First-principles data

With r2SCAN meta-GGA, we obtain for the In-Sn compound InSn₃ (P6̄m2) a reflectance (450 nm) of 88 %, a reflectance (550 nm) of 87 %, a reflectance (633 nm) of 90 % and a reflectance (650 nm) of 90 %.
With r2SCAN meta-GGA, we obtain for the Li-Hg-In compound Li₄Hg₄In₃ (P2/m) a reflectance (450 nm) of 74 %, a reflectance (550 nm) of 74 %, a reflectance (633 nm) of 76 % and a reflectance (650 nm) of 77 %.